Sc2GeS4 (Pnma), holes; r²SCAN + spin-orbit coupling; S (300 K, doping 1e+18 cm⁻³) 435 uV/K; S (300 K, doping 1e+19 cm⁻³) 244 uV/K; S (300 K, doping 1e+20 cm⁻³) 96 uV/K